Computed values

| formula | symmetry | case | theory | remark | result |
|---|---|---|---|---|---|
| Ni2GaSbO6 | R3, rhombohedral | at 300 K | r2SCAN+U | - | lattice thermal conductivity 14 W/(m K); isotopically pure lattice thermal conductivity 14 W/(m K); lattice thermal conductivity in 100 nm grains 7.5 W/(m K); lattice thermal diffusivity 4.5 mm²/s; isochoric heat capacity 3.02 MJ/(m³ K); heat capacity weighted anharmonic linewidth percent of frequency 1.3 |
| SrAg2SnSe2S2 | C2, monoclinic | at 300 K | r2SCAN+rVV10 | - | lattice thermal conductivity 0.53 W/(m K); isotopically pure lattice thermal conductivity 0.53 W/(m K); lattice thermal conductivity in 100 nm grains 0.48 W/(m K); lattice thermal diffusivity 0.34 mm²/s; isochoric heat capacity 1.58 MJ/(m³ K); heat capacity weighted anharmonic linewidth percent of frequency 7.6 |
| LuSBr | Pmmn | at 600 K | r2SCAN+rVV10 | - | lattice thermal conductivity 2.0 W/(m K); isotopically pure lattice thermal conductivity 2.0 W/(m K); lattice thermal conductivity in 100 nm grains 1.6 W/(m K); lattice thermal diffusivity 1.3 mm²/s; isochoric heat capacity 1.48 MJ/(m³ K); heat capacity weighted anharmonic linewidth percent of frequency 3.4 |
| Sr2MgBi2 | Cmc2_1, orthorhombic | at 600 K | r2SCAN+rVV10 | - | lattice thermal conductivity 0.77 W/(m K); isotopically pure lattice thermal conductivity 0.77 W/(m K); lattice thermal conductivity in 100 nm grains 0.61 W/(m K); lattice thermal diffusivity 0.66 mm²/s; isochoric heat capacity 1.17 MJ/(m³ K); heat capacity weighted anharmonic linewidth percent of frequency 4.5 |
| Ag6SiO4(SeO4) | I41/amd | at 300 K | r2SCAN | - | lattice thermal conductivity 1.2 W/(m K); isotopically pure lattice thermal conductivity 1.2 W/(m K); lattice thermal conductivity in 100 nm grains 1.1 W/(m K); lattice thermal diffusivity 0.49 mm²/s; isochoric heat capacity 2.37 MJ/(m³ K); heat capacity weighted anharmonic linewidth percent of frequency 5.4 |
| PtIn | C2/m, monoclinic | at 300 K | r2SCAN | metallic, and in good metals electrons carry most of the heat; the lattice part leaves out scattering by electrons, so may be too high | lattice thermal conductivity 1.4 W/(m K); isotopically pure lattice thermal conductivity 1.4 W/(m K); lattice thermal conductivity in 100 nm grains 1.1 W/(m K); lattice thermal diffusivity 0.65 mm²/s; isochoric heat capacity 2.14 MJ/(m³ K); heat capacity weighted anharmonic linewidth percent of frequency 4.8 |
| BaSr4S5 | Immm | at 600 K | r2SCAN+rVV10 | - | lattice thermal conductivity 3.2 W/(m K); isotopically pure lattice thermal conductivity 3.2 W/(m K); lattice thermal conductivity in 100 nm grains 2.1 W/(m K); lattice thermal diffusivity 2.2 mm²/s; isochoric heat capacity 1.44 MJ/(m³ K); heat capacity weighted anharmonic linewidth percent of frequency 3.2 |
| BiP3O9 | P21/c | at 300 K | r2SCAN | - | lattice thermal conductivity (a) 1.3 W/(m K); lattice thermal conductivity (b) 1.9 W/(m K); lattice thermal conductivity (c) 1.3 W/(m K) |